Calculated properties

crystal  symmetry  method  remark  result
Hg3AsS4Br  P6_3mc  r²SCAN  -  elastic constant (C11) 72.1 GPa; elastic constant (C12) 29.5 GPa; elastic constant (C13) 15.1 GPa; elastic constant (C33) 21.9 GPa; elastic constant (C44) 9.4 GPa
N2O3  P2_12_12_1  r2SCAN+rVV10 and r2SCAN  -  elastic constant (C44) 7.1 GPa; elastic constant (C55) 2.6 GPa; elastic constant (C66) 5.3 GPa
intermetallic Sr2Ag3Au2  C2/m  r²SCAN  -  elastic constant (C46) -2.6 GPa
La6SiSe2S3  C2/m  r2SCAN+rVV10  -  elastic constant (C11) 175 GPa; elastic constant (C12) 26.0 GPa; elastic constant (C13) 30.2 GPa; elastic constant (C22) 131 GPa; elastic constant (C23) 75.7 GPa; elastic constant (C33) 123 GPa
GaV3O9 (gallium vanadium oxide)  C2/c  r²SCAN  -  elastic constant (C11) 75.4 GPa; elastic constant (C12) 33.8 GPa; elastic constant (C13) 14.6 GPa; elastic constant (C22) 101 GPa; elastic constant (C23) 31.9 GPa; elastic constant (C33) 72.1 GPa
intermetallic YAuGa  Imm2  r²SCAN  -  elastic constant (C44) 51.8 GPa; elastic constant (C55) 63.6 GPa; elastic constant (C66) 46.1 GPa
Sr3LaNb3O12 (strontium lanthanum niobium oxide)  R3  r²SCAN  -  elastic constant (C15) -6.9 GPa
intermetallic Mg2Rh2Ga3  C2/m  r²SCAN  -  elastic constant (C11) 131 GPa; elastic constant (C12) 74.1 GPa; elastic constant (C13) 56.9 GPa; elastic constant (C22) 148 GPa; elastic constant (C23) 96.4 GPa; elastic constant (C33) 156 GPa
Ag2Mg(SeO3)2  C2/m  r²SCAN  elastically unstable  elastic constant (C11) 140 GPa; elastic constant (C12) 40.2 GPa; elastic constant (C13) 74.2 GPa; elastic constant (C22) 165 GPa; elastic constant (C23) 38.9 GPa; elastic constant (C33) 111 GPa
Ca4Ta2O9  P63/m  r²SCAN  -  elastic constant (C11) 222 GPa; elastic constant (C12) 105 GPa; elastic constant (C13) 59.2 GPa; elastic constant (C33) 132 GPa; elastic constant (C44) 46.3 GPa
intermetallic Ca3AuGa2  Cmmm  r²SCAN  elastically unstable  elastic constant (C11) 82.9 GPa; elastic constant (C12) 19.2 GPa; elastic constant (C13) 39.8 GPa; elastic constant (C22) 83.3 GPa; elastic constant (C23) 33.0 GPa; elastic constant (C33) 66.8 GPa
FeCrO4F  C2/c  r2SCAN+U  -  elastic constant (C44) 20.6 GPa; elastic constant (C55) 66.4 GPa; elastic constant (C66) 34.0 GPa; elastic constant (C15) 35.9 GPa; elastic constant (C25) -5.1 GPa; elastic constant (C35) -14.3 GPa
LaNiCuAl5  Imm2  r²SCAN  -  elastic constant (C44) 54.7 GPa; elastic constant (C55) 72.1 GPa; elastic constant (C66) 87.0 GPa
Ba3RuO6 (barium ruthenium oxide)  P2_1/c  r²SCAN  -  elastic constant (C46) 10.8 GPa
EuAl2Se4 (europium aluminum selenide)  Cccm  r2SCAN+rVV10  -  elastic constant (C11) 109 GPa; elastic constant (C12) 21.5 GPa; elastic constant (C13) 20.9 GPa; elastic constant (C22) 61.8 GPa; elastic constant (C23) 17.2 GPa; elastic constant (C33) 64.4 GPa
C8H10N4NiO6S2  P-1  r2SCAN+rVV10  -  elastic constant (C11) 69.2 GPa; elastic constant (C12) 33.5 GPa; elastic constant (C13) 21.0 GPa; elastic constant (C22) 42.9 GPa; elastic constant (C23) 31.2 GPa; elastic constant (C33) 67.4 GPa